Simulation summary

Q: What does r2SCAN give for a (210)-oriented orthorhombic TiLa2O5 surface (O-terminated, with 2 O beneath)?
A: The surface formation energy is 0.67 J/m2.